## Ga3Al2P2Sb3 (space group Imm2)
PET-MAD-S 1.6 (machine-learned potential) results
volume of the conventional unit cell: 505.8 Å³
number of formula units Z: 2

## W2Mo5Co (space group Pmmm)
DFT-r2SCAN results
volume of the conventional unit cell: 121.6 Å³
number of formula units Z: 1

## BiYNaI (space group #123)
DFT-PBE results
volume of the conventional unit cell (Z = 1): 130.0 Å³

## SnPd2Ba2 (space group #15)
DFT-r2SCAN results
volume of the conventional unit cell: 561.2 Å³
number of formula units Z: 4
volume per atom: 28.06 Å³

## SnSe (space group #187)
DFT-PBEsol results
volume of the conventional unit cell: 51.97 Å³
number of atoms in the cell: 2

## NbSc2N3 (space group #164)
DFT-r2SCAN results
volume of the conventional unit cell (Z = 1): 66.18 Å³

## HgCd2Se2Te (space group #156)
DFT-r2SCAN results
volume of the conventional unit cell: 186.2 Å³
number of formula units Z: 1

## Cu2Ag (space group I4/mmm)
PET-OMat-S (machine-learned potential) results
volume of the conventional unit cell (Z = 2): 82.99 Å³

## chalcopyrite AgAlS2 (space group I-42d)
MS2 results
volume of the conventional unit cell (16 atoms): 336.8 Å³
volume per atom: 21.05 Å³

## Ag3Mg4Ge (space group #166)
PET-MAD-S 1.6 (machine-learned potential) results
volume of the conventional unit cell (hexagonal axes): 432.5 Å³
number of formula units Z: 3

## ilmenite-type SnCdO3
DFT-HSE06 results
volume of the conventional unit cell (hexagonal axes, 30 atoms): 389.6 Å³

## AgRu4Hf5 (space group #123)
DFT-r2SCAN results
volume of the conventional unit cell (10 atoms): 174.1 Å³
volume per atom: 17.41 Å³

## Nb3SnPb2O9 (space group #164)
DFT-r2SCAN results
volume of the conventional unit cell (15 atoms): 199.8 Å³

## InGa3P3Sb (space group R3m)
GAM results
volume of the conventional unit cell (hexagonal axes): 593.6 Å³
number of atoms in the cell: 24

## In8N2SbPAs4 (space group #1)
DFT-PBEsol results
volume of the conventional unit cell: 396.4 Å³
number of formula units Z: 1

## Mo7WN8 (space group #187)
DFT-PBE results
volume of the conventional unit cell (16 atoms): 161.6 Å³
volume per atom: 10.10 Å³

## Ga7BN8 (space group #8)
r²SCAN+rVV10 results
volume of the conventional unit cell: 337.0 Å³
number of atoms in the cell: 32

## Ni5Sn2Li5O12 (space group #5)
PBE+U results
volume of the conventional unit cell: 461.8 Å³
number of atoms in the cell: 48
volume per atom: 9.620 Å³

## TiZrHfSe6 (space group #146)
PBE+D3(BJ) results
volume of the conventional unit cell (hexagonal axes, Z = 3): 621.7 Å³

## K4AgAuSb2 (space group C2/m)
vdW-DF-C09 results
volume of the conventional unit cell: 507.0 Å³
number of atoms in the cell: 16

## Ti2W2CoAl7 (space group Imm2)
SevenNet-l3i5 (machine-learned potential) results
volume of the conventional unit cell (Z = 2): 355.9 Å³
volume per atom: 14.83 Å³

## Sn3Si5Ge8 (space group #25)
PW91 results
volume of the conventional unit cell: 404.6 Å³
number of formula units Z: 1

## Tl4CsBrF4 (space group #99)
r²SCAN+rVV10 results
volume of the conventional unit cell: 238.5 Å³
number of formula units Z: 1
volume per atom: 23.85 Å³

## KBr (space group #136)
DFT-PBEsol results
volume of the conventional unit cell (Z = 4): 404.4 Å³
volume per atom: 50.55 Å³

## HfZrTiSiS8 (space group I-4)
AM05 results
volume of the conventional unit cell: 449.6 Å³
number of formula units Z: 2
volume per atom: 18.73 Å³

## ThCdK2Te2S2 (space group #10)
DFT-r2SCAN results
volume of the conventional unit cell: 258.4 Å³
number of atoms in the cell: 8

## Mn2YGeSi (space group #107)
DFT-PBEsol results
volume of the conventional unit cell (10 atoms): 155.8 Å³

## SbOF (space group #166)
PBEsol+D3(BJ) results
volume of the conventional unit cell (hexagonal axes, 18 atoms): 260.7 Å³

## Sr2FeO4 (space group I4/mmm)
DFT-r2SCAN results
volume of the conventional unit cell: 182.6 Å³
number of formula units Z: 2

## KRb3Ge2As4 (space group Cm)
DFT-HSE06 results
volume of the conventional unit cell: 667.9 Å³
number of formula units Z: 2

## Ba11Te3S6F4 (space group R-3m)
r²SCAN+rVV10 results
volume of the conventional unit cell (hexagonal axes): 2286 Å³
number of formula units Z: 3

## OsSi2 (space group #64)
DFT-r2SCAN results
volume of the conventional unit cell: 677.8 Å³
number of atoms in the cell: 48
volume per atom: 14.12 Å³